[r2SCAN+rVV10] Sb2Se3 in No. 164: cell volume = 138.2 Å³, number of atoms in the cell = 5
[r2SCAN meta-GGA] BeLiN in No. 14: cell volume = 100.8 Å³, number of atoms in the cell = 12
[DFT (PBE)] GaIn4P2As3 in No. 44: cell volume = 542.9 Å³, number of formula units Z = 2
[DFT (PBEsol)] WN in P63/mmc: cell volume (8 atoms) = 79.65 Å³